Simulation summary

Task: estimate the DFT-PBEsol result for TaCo5 in Cmmm.
Answer: unit-cell volume 135.2 Å³ and number of formula units Z 2